DFT results

Within GW (G₀W₀@r²SCAN), Ca₂HfTiO₆ (P2₁/c) is found to have a quasiparticle weight at valence top of 0.76 and a quasiparticle weight at conduction bottom of 0.76. half-Heusler HfPdSn was studied in GW (G₀W₀@r²SCAN), where its quasiparticle weight at valence top equals 0.77 and its quasiparticle weight at conduction bottom equals 0.76. Within GW (G₀W₀@r²SCAN), β-silver gallium oxide is found to have a quasiparticle weight at valence top of 0.73 and a quasiparticle weight at conduction bottom of 0.80.